olivine lithium manganese phosphate
functional: PBEsol, on the structure from r2SCAN+U, of the electrons alone, at long wavelengths
PBEsol refractive index: 1.824
PBEsol-calculated refractive-index anisotropy Δn: 0.049
lab value: refractive index 1.682 (lithiophilite, olivine type, at 589 nm, greatest principal value, natural mineral), size of the birefringence 0.01 (lithiophilite, single crystal, at 589 nm)